When rhodochrosite (MnCO3) is calculated with r²SCAN+U shifted to the HSE06 gap, the n⊥c (λ = 589 nm) is 1.84 and the refractive index along the c axis at 589 nm is 1.63. In experiments on MnCO3 (R-3c), the refractive index is 1.816 (rhodochrosite, single crystal, at 589 nm, in the basal plane, typical natural crystal, varies with composition) and the refractive index is 1.6 (rhodochrosite, along c, natural mineral).